DFT results

crystal  symmetry  case  functional  remark  result  experimental value
rhombohedral Cs₄Cu₃Cd₅Sb₁₅  R3, rhombohedral  -  r2SCAN+rVV10  -  ΔHf -0.3 eV per atom  -
chalcopyrite magnesium germanium phosphide  -  -  HSE  -  theoretical VBM–CBM gap 2.1 eV  MgGeP2 (sphalerite, F-43m): band gap 2.0 eV
monoclinic ordered SnS₀.₁₂₅Se₀.₃₇₅Te₀.₅  C2/m, monoclinic  -  PET-MAD-S 1.6 (machine-learned potential)  -  lowest zone-centre optic mode frequency (negative when imaginary) -69.73 cm-1  -
hexagonal ThRhP  P6₃/mmc, hexagonal  -  r²SCAN  -  ΔHf -1.4 eV per atom  -
K5Na5Ga2O8  Cm  -  r²SCAN  -  volume per atom 16 Å3/atom  -
C15 TaV₂  Fd-3m, cubic  -  r²SCAN  doubtful  ρ(300 K) 116 μΩ·cm  -
tetragonal TlCuMnS₂  I-4m2, tetragonal  -  r²SCAN  -  m*_DOS,e 0.40 m₀; minimum directional electron effective mass 0.31 m₀; effective electron mass mn* in the direction of largest mass 0.82 m₀; CB to CB+1 separation ΔE at the CBM k-point 0.26 eV; density of states effective mass of holes mdh 3.82 m₀; hole effective mass in the lightest direction 1.14 m₀  -
monoclinic Si₂GeO₆  C2, monoclinic  -  GGA-PBE  -  theoretical smallest valence-to-conduction band gap at the same k-point 4.749 eV  -
tetragonal NaBa₂AsTe  P4/nmm, tetragonal  -  HSE  -  theoretical smallest direct band-gap energy Eg,dir 0.40 eV  -
hexagonal SmNi₃Sn₂  P6/mmm, hexagonal  -  GGA-PBE  -  density of states at the Fermi level 0.73 per eV per atom  -
trigonal K₂LiCoCl₆  P-3m1, trigonal  -  r2SCAN+rVV10  -  magnetization M 0.0 μB per atom  -
orthorhombic NdPt₃Si₂  Imma, orthorhombic  -  GGA-PBEsol  -  ρ 12.79 g cm⁻³; density of states at the Fermi level 0.52 per eV per atom  -
rock-salt ytterbium monoselenide  -  -  r2SCAN+rVV10  -  ΔHf -2.3 eV per atom  formation enthalpy -443.9 kJ/mol (298 K)
rhombohedral SrHgHf₂O₆  R32, rhombohedral  -  HSE  -  theoretical VBM–CBM gap 3.2 eV  -
Cd2TiSnO6  R3  neutral H interstitial, 40-atom cell  r²SCAN  -  theoretical largest spacing between adjacent energy levels near the Fermi level 2.711 eV; theoretical E_LUMO − E_HOMO 0.000 eV  -
trigonal InGaAlP₃  P3m1, trigonal  -  RPBE  -  effective mass of electrons 0.14 m₀  -